- Cu2MoBr6 (space group R-3), +2.4% biaxial strain in the (0001) plane, other dimensions held: PBEsol+DMFT largest local d moment surviving at long times in the paramagnet 2.244 μ_B, highest instantaneous on-site magnetic moment of the d electrons 2.670 μ_B
- TiV3Co8 (space group P-4m2): PBEsol+DMFT largest local d moment surviving at long times in the paramagnet 0.728 μ_B, highest instantaneous on-site magnetic moment of the d electrons 2.077 μ_B, mass enhancement m*/m 1.616
- Ni2BrCl3 (space group P1), P1 order with 50% unlike pairs: PBEsol+DMFT largest local d moment surviving at long times in the paramagnet 1.832 μ_B, highest instantaneous on-site magnetic moment of the d electrons 1.876 μ_B
- B19 VPt: PBEsol+DMFT largest local d moment surviving at long times in the paramagnet 0.490 μ_B, highest instantaneous on-site magnetic moment of the d electrons 1.974 μ_B, mass enhancement m*/m 1.494
- LaFe2In2B (space group P4/mmm): PBEsol+DMFT largest local d moment surviving at long times in the paramagnet 0.820 μ_B, highest instantaneous on-site magnetic moment of the d electrons 1.915 μ_B, mass enhancement m*/m 2.002
- Zn2CrSe4 (space group P-42m): PBEsol+DMFT largest local d moment surviving at long times in the paramagnet 2.201 μ_B, highest instantaneous on-site magnetic moment of the d electrons 2.679 μ_B
- Ti2RuGe2 (space group P4/mbm): PBEsol+DMFT largest local d moment surviving at long times in the paramagnet 0.127 μ_B, highest instantaneous on-site magnetic moment of the d electrons 1.620 μ_B, mass enhancement m*/m 1.191
- Pt2Pd3Ni3 (space group Pmmm), on the lattice of Fe2Pd3Ni3: PBEsol+DMFT largest local d moment surviving at long times in the paramagnet 0.417 μ_B, highest instantaneous on-site magnetic moment of the d electrons 1.050 μ_B, mass enhancement m*/m 1.732
- VZnBr4 (space group C2/m), on the lattice of VCdBr4: PBEsol+DMFT largest local d moment surviving at long times in the paramagnet 2.996 μ_B, highest instantaneous on-site magnetic moment of the d electrons 3.082 μ_B
- HfNi6Ge6 (space group P6/mmm), -1.5% biaxial strain in the (0001) plane: PBEsol+DMFT largest local d moment surviving at long times in the paramagnet 0.063 μ_B, highest instantaneous on-site magnetic moment of the d electrons 0.982 μ_B, mass enhancement m*/m 1.195
- CrGe4 (space group Im-3m): PBEsol+DMFT largest local d moment surviving at long times in the paramagnet 1.446 μ_B, highest instantaneous on-site magnetic moment of the d electrons 2.334 μ_B
- Heusler MnCo2Si (space group Fm-3m), In substituting for Mn, 1 in 8: PBEsol+DMFT largest local d moment surviving at long times in the paramagnet 3.346 μ_B, highest instantaneous on-site magnetic moment of the d electrons 3.540 μ_B
- Cr3Al2B2 (space group Cmmm), +1% biaxial strain in the (001) plane: PBEsol+DMFT (remark: not the ground state) largest local d moment surviving at long times in the paramagnet 2.565 μ_B, highest instantaneous on-site magnetic moment of the d electrons 3.027 μ_B
- Co5Al4Pb (space group P4/mmm): PBEsol+DMFT largest local d moment surviving at long times in the paramagnet 0.268 μ_B, highest instantaneous on-site magnetic moment of the d electrons 1.356 μ_B, mass enhancement m*/m 1.510
- CoPt7Si2 (space group I4/mmm): PBEsol+DMFT largest local d moment surviving at long times in the paramagnet 1.834 μ_B, highest instantaneous on-site magnetic moment of the d electrons 1.995 μ_B
- hexagonal tricobalt nitride, +1.5% uniaxial strain along [0001], other dimensions held: PBEsol+DMFT largest local d moment surviving at long times in the paramagnet 0.597 μ_B, highest instantaneous on-site magnetic moment of the d electrons 1.585 μ_B, mass enhancement m*/m 2.215
- Ti6C3O2 (space group C2/m): PBEsol+DMFT largest local d moment surviving at long times in the paramagnet 0.057 μ_B, highest instantaneous on-site magnetic moment of the d electrons 1.535 μ_B, mass enhancement m*/m 1.156
- MnNi5 (space group Imm2), on the lattice of MnPd5: PBEsol+DMFT largest local d moment surviving at long times in the paramagnet 4.108 μ_B, highest instantaneous on-site magnetic moment of the d electrons 4.175 μ_B
- ScNbMnFe (space group P42/mmc), +3% biaxial strain in the (001) plane: PBEsol+DMFT largest local d moment surviving at long times in the paramagnet 0.841 μ_B, highest instantaneous on-site magnetic moment of the d electrons 2.058 μ_B, mass enhancement m*/m 1.720
- VN (vanadium nitride) (space group I4_1md): PBEsol+DMFT largest local d moment surviving at long times in the paramagnet 0.000 μ_B, highest instantaneous on-site magnetic moment of the d electrons 1.668 μ_B
- Ta2NbCr5N4 (space group P4mm): PBEsol+DMFT largest local d moment surviving at long times in the paramagnet 2.031 μ_B, highest instantaneous on-site magnetic moment of the d electrons 2.643 μ_B
- VNiCoGa (space group F-43m): PBEsol+DMFT largest local d moment surviving at long times in the paramagnet 0.483 μ_B, highest instantaneous on-site magnetic moment of the d electrons 1.892 μ_B, mass enhancement m*/m 1.651
- RbMgCrI6 (space group P312): PBEsol+DMFT largest local d moment surviving at long times in the paramagnet 3.368 μ_B, highest instantaneous on-site magnetic moment of the d electrons 3.547 μ_B
- fcc cobalt, Rh_Co center, 1 in 27: PBEsol+DMFT largest local d moment surviving at long times in the paramagnet 0.706 μ_B, highest instantaneous on-site magnetic moment of the d electrons 1.607 μ_B